DFT results

Sc₅Sn₃/AlGaSb₂(110) contact
functional: r2SCAN with HSE06 band edges
remark: this method failed its lab check
ΦBn: 0.37 eV
ΦBp: 0.47 eV

Td-MoTe₂–ZrS₃ monolayer interface
functional: r2SCAN+rVV10 with HSE06 band edges
remark: this method failed a lab check: a barrier's change between two contacts, against spectra
ΦBn: 0.255 eV
ΦBp: 1.769 eV

hexagonal Ta₄AlC₃(0001) contact to cubic HfO₂(111)
functional: r2SCAN+rVV10 with HSE06 band edges
remark: this method failed a lab check: a barrier's change between two metals on one substrate
ΦBn: 1.03 eV
ΦBp: 4.40 eV

4H-SiC–a-Hf₂Sc₂O₇ interface
functional: r2SCAN with hybrid band edges
remark: a learned potential made the glass; this method failed a lab check: barrier for electrons
conduction band step from 4H-SiC to Hf₂Sc₂O₇: 0.859 eV